- CdPbTe2 [P4/mmm]: LAK cell volume V 135.7 Å³, number of atoms in the cell 4
- MgNY3 [Pmmm]: HSE12s unit cell volume 118.6 Å³, number of formula units Z 1